Simulation summary

When chalcopyrite CdSiAs₂ is calculated with HSE06 hybrid DFT, the volume of the conventional unit cell is 382.9 Å³ and the number of formula units Z is 4.

When cubic CaRuO3 [Pm-3m] is calculated with DFT (PBE), the volume of the conventional unit cell is 60.23 Å³ and the number of formula units Z is 1.

When La₄N₃ [R3̄m] is calculated with rev-vdW-DF2, the volume of the conventional unit cell (hexagonal axes, Z = 3) is 452.6 Å³ and the volume per atom is 21.55 Å³.

We ran optB88-vdW on hexagonal CdTe and found that its volume of the conventional unit cell (Z = 2) is 144.6 Å³ and its volume per atom is 36.16 Å³.

We ran SevenNet-l3i5 (machine-learned potential) on Ir₇Ge [Fm3̄m] and found that its volume of the conventional unit cell (32 atoms) is 465.2 Å³.

When HfGe [Pnma] is calculated with SevenNet-l3i5 (machine-learned potential), the volume of the conventional unit cell (Z = 4) is 147.4 Å³.

We ran r2SCAN meta-GGA on Fe₃NiGe₆ [P4̄c2] and found that its volume of the conventional unit cell (Z = 2) is 282.8 Å³.

We ran r2SCAN meta-GGA on LaPdSb [P6₃/mmc] and found that its volume of the conventional unit cell (Z = 2) is 153.8 Å³.

When ordered HgSe₀.₅Te₀.₅ [P3m1] is calculated with DFT (PBE), the volume of the conventional unit cell (4 atoms) is 135.4 Å³.

When CsCdAs3O6 [R3] is calculated with MACE-MPA-0 (machine-learned potential), the volume of the conventional unit cell (hexagonal axes, Z = 3) is 716.8 Å³.

We ran HSE06+D3 on LiAlSn2S4 [P21] and found that its volume of the conventional unit cell is 348.6 Å³, its number of formula units Z is 2 and its volume per atom is 21.79 Å³.

We ran PBE0 on monoclinic ZrO2 [P21/c] and found that its volume of the conventional unit cell (Z = 4) is 140.5 Å³.